r²SCAN predicts that Ta<sub>5</sub>Ga<sub>3</sub> in I4/mcm, #140 has a tensile strain at the peak stress of 20 % and an ideal tensile strength along c of 26.9 GPa.

r²SCAN predicts that Heusler Co<sub>2</sub>FeGe in Fm-3m, #225 has a tensile strain at the peak stress of 16 % and an ideal tensile strength along a cube axis of 17.84 GPa.